Simulation summary

crystal & symmetry & method & result \\
\hline
CuScS$_2$ & Pnma & r²SCAN & unit cell volume (Z = 4) 290.7 Å³; volume per atom 18.17 Å³ \\
ScHfIrAg & F-43m & rSCAN & unit cell volume 290.4 Å³; number of formula units Z 4 \\
Fe$_7$Ni & Im-3m & r²SCAN & unit cell volume (Z = 2) 184.8 Å³ \\
NbCu2P2 & P-3m1 & DFT-LDA & unit cell volume 69.40 Å³; number of formula units Z 1 \\